{"formula": "Zr4Ru2N", "sg": "Fd-3m", "xc": "r²SCAN", "E_hull [meV per atom]": 64, "cohesive energy of the solid [eV per atom]": 6.67, "electronic density of states at the Fermi level N(E_F) [per eV per atom]": 0.36, "bare electronic specific heat coefficient γ [mJ/(mol K²)]": 6.02, "density [g/cm³]": 8.17}